Calculated properties

Crystal & Space group & System & Theory & Calculated band gap [eV] \\
\hline
BrCl$_5$In$_2$Tl$_2$ & P1 & - & HSE06 & 2.4 \\
LiCdPTe4 & I-4 & - & DD-RSH-CAM & 1.5 \\
Ag$_2$Se$_2$SnTe & Cmc2$_1$ & - & HSE06+D3 & 0.9 \\
L10 NiFe & P4/mmm & +1.5% biaxial strain in the (110) plane, other dimensions held & HSE03 & 0.0 \\
Br$_3$CF$_3$Ge & C2/m & P = 1 GPa & HSE06+D3 & 4.8 \\
antifluorite Na$_2$Se & - & - & HSE06 & 3.0 \\
O$_6$P$_2$Sn & P2$_1$/c & - & r2SCAN+rVV10 & 4.7 \\
Cr$_3$S$_8$Ta & R$\bar{3}$m & - & HSE06 & 0.0 \\